First-principles data

AlGaSSe₂ (space group #44) (superlattice period 1 + 1) was studied in PBEsol (remark: doubtful), where its electron effective mass equals 0.42 m_e.